DFT results

When the (001) surface plane of tetragonal H2PdRb2 (space group I4/mmm) (19.0 Å thick film) is calculated with hybrid DFT (HSE06), the film thickness (nucleus to nucleus) is 16.39 Å and the minimum distance between any two atoms is 1.695 Å.